Computed values

Calculations on VS (P6₃/mmc) with r2SCAN+rVV10 yield a density of 4.46 g/cm³, an energy above competing phases of -100 meV/atom and a cohesive energy of 5.34 eV/atom. When VS (P63/mmc) is measured, the density is 4.89 g/cm³ (hexagonal, theoretical density).
With r2SCAN+rVV10, we obtain for Na₂Tl₂SiSe₄ (C2/c) a static permittivity of 14.
With PBEsol, we obtain for SrAu₂Si₂ (I4/mmm) a bulk modulus of 99 GPa.
With HSE06, we obtain for elpasolite Rb₂KGaF₆ (Fm3̄m) a calculated band gap of 8.4 eV.